Computed values

r²SCAN+U shifted to the HSE06 gap gives CoB2O4 (C2/c) a refractive index at long wavelengths of 1.80, an electronic permittivity of 3.24, a refractive index at 589 nm of 1.82, a birefringence at long wavelengths of 0.024, a birefringence at 589 nm of 0.030 and a Abbe number of 57.
TASK predicts that ZnTlGaSe₂Te₂ (C2, monoclinic) has a mean electron mass of 0.22 m_e.